Computed values

## BN (space group F-43m), C on N's site next to interstitial H
HSE06 results
binding energy (positive if they attract) (C_N(-1) + H_i(+1) → C_N–H_i(0)): 2.30 eV
binding energy (positive if they attract) (C_N(-1) + H_i(-1) → C_N–H_i(-2)): -0.60 eV

## monoclinic HfO2 (space group P21/c), S on O's site next to Si on Hf's site
r2SCAN results
remark: some electrons of S_O–Si_Hf(-2) may be the host's own; some electrons of Si_Hf(-2) may be the host's own; a level of S_O–Si_Hf may be missing
binding energy (positive if they attract) (S_O(0) + Si_Hf(-2) → S_O–Si_Hf(-2)): 1.05 eV

## diamond cubic Si (space group Fd-3m), Ge on Si's site next to Te on Si's site
HSE06 results
binding energy (positive if they attract) (Fermi level at the valence band's top): 0.07 eV
binding energy (positive if they attract) (Fermi level at mid-gap): 0.07 eV
binding energy (positive if they attract) (Fermi level at the conduction band's bottom): 0.04 eV
binding energy (positive if they attract) (between neutral defects): 0.04 eV

## anatase TiO2 (space group I41/amd), F on O's site next to Mg on Ti's site
r2SCAN results
remark: the host may rearrange around F_O–Mg_Ti(+1)
binding energy (positive if they attract) (F_O(+1) + Mg_Ti(0) → F_O–Mg_Ti(+1)): 0.41 eV

## monoclinic ZrO2 (space group P21/c), N on O's site next to interstitial H
r2SCAN results
remark: N_O–H_i(+5) may not be converged
binding energy (positive if they attract) (N_O(+4) + H_i(+1) → N_O–H_i(+5)): -0.45 eV

## monoclinic Ga2O3, N–N complex (N_O–N_O)
HSE06 results
binding energy (positive if they attract) (N_O(+1) + N_O(+2) → N_O–N_O(+3)): 2.79 eV
binding energy (positive if they attract) (N_O(+1) + N_O(+1) → N_O–N_O(+2)): 2.47 eV
binding energy (positive if they attract) (N_O(0) + N_O(0) → N_O–N_O(0)): 1.93 eV
binding energy (positive if they attract) (N_O(-1) + N_O(-1) → N_O–N_O(-2)): -0.45 eV

## rhombohedral perovskite AlLaO3, H–F complex (H_i–F_O)
HSE06 results
binding energy (positive if they attract) (F_O(+1) + H_i(+1) → F_O–H_i(+2)): -0.07 eV

## 3C-SiC (space group F-43m), Al on Si's site next to Al on Si's site
HSE06 results
binding energy (positive if they attract) (Fermi level at mid-gap): -0.47 eV
binding energy (positive if they attract) (Fermi level at the conduction band's bottom): -0.47 eV

## wurtzite GaN (space group P6_3mc, hexagonal), Sn–Fe complex (Sn_Ga–Fe_Ga)
r2SCAN results
binding energy (positive if they attract) (Fe_Ga(0) + Sn_Ga(+1) → Fe_Ga–Sn_Ga(+1)): 0.02 eV
binding energy (positive if they attract) (Fe_Ga(-1) + Sn_Ga(+1) → Fe_Ga–Sn_Ga(0)): 0.53 eV

## zinc-blende GaAs (space group F-43m), S on As's site next to interstitial H
HSE06 results
binding energy (positive if they attract) (S_As(+1) + H_i(+1) → S_As–H_i(+2)): -0.36 eV
binding energy (positive if they attract) (S_As(+1) + H_i(-1) → S_As–H_i(0)): 0.83 eV

## zircon-type ZrSiO4, vacancy–P complex (V_O–P_Si)
PBE0 results
binding energy (positive if they attract) (P_Si(+1) + v_O(+2) → P_Si–v_O(+3)): -0.82 eV
binding energy (positive if they attract) (P_Si(+1) + v_O(0) → P_Si–v_O(+1)): 1.04 eV
binding energy (positive if they attract) (P_Si(+1) + v_O(-1) → P_Si–v_O(0)): 1.51 eV
binding energy (positive if they attract) (P_Si(-1) + v_O(0) → P_Si–v_O(-1)): 1.21 eV
binding energy (positive if they attract) (P_Si(-1) + v_O(-2) → P_Si–v_O(-3)): 1.75 eV

## CuAu-I ordered In0.5Ga0.5As (space group P-4m2, tetragonal), vacancy–S complex (V_In–S_As), ordered arrangement of the alloy atoms
HSE06 results
remark: v_In can rearrange into a lower defect
binding energy (positive if they attract) (Fermi level at the valence band's top): 0.66 eV
binding energy (positive if they attract) (Fermi level at mid-gap): 0.89 eV
binding energy (positive if they attract) (Fermi level at the conduction band's bottom): 1.18 eV
binding energy (positive if they attract) (between neutral defects): 1.28 eV

## HfSiO4 (space group I4_1/amd, tetragonal), H–B complex (H_i–B_Si)
r2SCAN results
binding energy (positive if they attract) (B_Si(0) + H_i(+1) → B_Si–H_i(+1)): 0.65 eV
binding energy (positive if they attract) (B_Si(-1) + H_i(+1) → B_Si–H_i(0)): 1.23 eV
binding energy (positive if they attract) (B_Si(-1) + H_i(-1) → B_Si–H_i(-2)): -0.76 eV

## cubic GaP, vacancy–vacancy complex (V_P–V_Ga)
HSE06 results
remark: v_Ga can rearrange into a lower defect; v_P can rearrange into a lower defect
binding energy (positive if they attract) (v_Ga(0) + v_P(+2) → v_Ga–v_P(+2)): 2.20 eV
binding energy (positive if they attract) (v_Ga(0) + v_P(+1) → v_Ga–v_P(+1)): 2.22 eV
binding energy (positive if they attract) (v_Ga(-1) + v_P(+1) → v_Ga–v_P(0)): 2.46 eV
binding energy (positive if they attract) (v_Ga(-3) + v_P(+1) → v_Ga–v_P(-2)): 2.34 eV
binding energy (positive if they attract) (v_Ga(-2) + v_P(-1) → v_Ga–v_P(-3)): 1.53 eV

## wurtzite AlN, Y–C complex (Y_Al–C_N)
PBE0 results
binding energy (positive if they attract) (C_N(+3) + Y_Al(0) → C_N–Y_Al(+3)): 1.44 eV
binding energy (positive if they attract) (C_N(0) + Y_Al(0) → C_N–Y_Al(0)): 0.63 eV
binding energy (positive if they attract) (C_N(-1) + Y_Al(0) → C_N–Y_Al(-1)): -0.17 eV

## quartz (SiO2) (space group P3_221, trigonal), Hf–Al complex (Hf_Si–Al_Si)
HSE06 results
binding energy (positive if they attract) (Fermi level at mid-gap): -0.17 eV
binding energy (positive if they attract) (Fermi level at the conduction band's bottom): -0.17 eV
binding energy (positive if they attract) (between neutral defects): 0.13 eV